Simulation summary

- hexagonal Hf$_2$SeBr$_2$ (0001) surface in P6$_3$/mmc, hexagonal: r2SCAN+D4 specific surface energy 0.11 J/m2
- tetragonal Fe$_6$IrSi (201) surface in P4/mmm, tetragonal: DFT (r2SCAN) specific surface energy 2.39 J/m2